| formula | symmetry | system | method | remark | result |
|---|---|---|---|---|---|
| LiNpAsO | P4/nmm | - | r2SCAN meta-GGA | - | average volume per atom 16.6 Å³/atom |
| Rb₂RhS₂ | Immm | - | HSE06 hybrid DFT | - | theoretical E_g (direct) 1.39 eV |
| Cs₂LiCuTe₂ | Ibam | - | HSE06 hybrid DFT | - | theoretical E_g (direct) 2.19 eV; theoretical electronic band gap E_g with SOC included 1.88 eV |
| CaLaNi | Cmcm | - | r2SCAN meta-GGA | - | unscreened intraband plasma energy 3.35 eV; minimum unscreened ħω_p over polarizations 2.70 eV; first (lowest) plasmon energy 9.96 eV; quasi-static Q_LSPR (−ε_1/ε_2) at 633 nm 0.50; α_s (opaque sample) 40 %; T_vis of a 10 nm film 36 % |
| In₃AsS₃ | Cm | - | HSE06 + spin-orbit coupling | - | Seebeck coefficient at zero doping and T = 900 K -417 μV/K |
| Ba₂SrCu₃As₃ | R32 | R32 configuration, 58% heteroatomic pairs | HSE06 hybrid DFT | doubtful: it includes the strain energy of another functional's geometry | total energy with respect to the R32 configuration with 67% unlike-atom pairs -1.377 meV per atom |
| TlNbF6 | Fm-3m | - | r2SCAN meta-GGA | - | m_e* (DOS) 38 m0; N_c at 300 K 6e+21 cm⁻³; energy distance from the lowest conduction band to the next 0.00 eV; m_h* 1.2 m0; hole density-of-states effective mass 2.8 m0; effective density of states at the valence band edge at 300 K 1.2e+20 cm⁻³ |
| KMg₄Mn₆O₁₅ | Im3̄m | - | r²SCAN+U | - | shear modulus G 80.5 GPa; elastic modulus 199 GPa; Poisson's coefficient ν 0.24; mass density 4.14 g/cc; incompressibility K 126 GPa; universal anisotropy index A^U 0.06 |
| hexagonal BaNiO₃(101̄0)/orthorhombic LaFeO₃(110) interface | - | - | r²SCAN+rVV10 with HSE06 band edges | - | valence band step from LaFeO₃ to BaNiO₃ -0.849 eV; conduction band step from LaFeO₃ to BaNiO₃ -1.31 eV |
| MgWO₃(TeO₃) | R3 | - | r²SCAN+rVV10 | - | m_h (∥ ab) 4.5 m0; hole effective mass along [001] 2.6 m0 |
| Hf₃SiO₈ | P4̄3m | n-type carriers | HSE06 + spin-orbit coupling | - | Seebeck coefficient (1e+18 cm⁻³ doping, 900 K) -790 μV/K; Seebeck coefficient (1e+19 cm⁻³ doping, 900 K) -592 μV/K; Seebeck coefficient (1e+20 cm⁻³ doping, 900 K) -394 μV/K; Seebeck coefficient (1e+21 cm⁻³ doping, 900 K) -202 μV/K |
| SrSn₂As₂ | R3̄m | - | HSE06 + spin-orbit coupling | - | Seebeck coefficient at zero doping and T = 300 K -114 μV/K; Seebeck coefficient at zero doping and T = 600 K -100 μV/K; Seebeck coefficient at zero doping and T = 900 K -80 μV/K |
| Ru₆GeSi₅ | Pmmm | substitutional Mn on the Ru site (14-fold site), sublattice concentration 1/12 | r2SCAN meta-GGA | - | DOS near E_F (about ±0.4 eV) 0.179 states/eV per atom |
| CaPd3S4 | Pm-3n | - | r2SCAN meta-GGA | - | plasma frequency 0.41 eV; Fermi velocity v_F (rms) 2.03 ×10⁵ m/s; product of resistivity and mean free path 680 ×10⁻¹⁶ Ω m² |
| Tl2Ce2MnSe6 | C2/m | - | r²SCAN+rVV10 | - | energy above the ground-state hull 83 meV per atom; atomisation energy per atom 4.27 eV/atom; mass density 6.13 g/cc; formation energy E_f calculated with spin–orbit coupling (SOC) -1.239 eV/atom |
| half-Heusler ThRhSb | - | - | HSE06 + spin-orbit coupling | - | intrinsic electrical conductivity divided by the relaxation time at 600 K 0.00016 ×10¹⁸ per Ω m s; intrinsic electrical conductivity divided by the relaxation time at 900 K 0.014 ×10¹⁸ per Ω m s |